Computed values

When Ag12In3Sn (P4/mmm) is calculated with r2SCAN, the electrons per atom (filled shells, Sn 5s) is 1.7, the band centre from the Fermi level (filled shells, Sn 5s) is -7.37 eV, the electrons per atom (filled shells, Sn 5p) is 3.1 and the band centre from the Fermi level (filled shells, Sn 5p) is -3.29 eV.
When GaAl2N3 (P3m1) (P = 4.5 GPa) is calculated with r2SCAN (remark: without LO-TO splitting), the highest zone-center phonon is 817 cm⁻¹.
When BaCu3S3 (Pm-3n) is calculated with r2SCAN, the shear modulus is 11.5 GPa, the Young's modulus is 32.9 GPa, the Poisson ratio is 0.43, the density is 5.21 g/cm³, the hydrostatic bulk modulus is 77.5 GPa and the universal anisotropy index is 0.43.
We ran r2SCAN on LiMnSnS4 (Imma) and found that its mean spins with what they induce (Mn) is 4 μB.